First-principles data

According to r²SCAN, tetragonal YRuGe [I4/mmm, #139] has a mean interband ε2 from 800 to 2500 nm of 21. According to r²SCAN, tetragonal NbFeRuZn [I-4m2, #119] has a mean interband ε2 from 800 to 2500 nm of 50.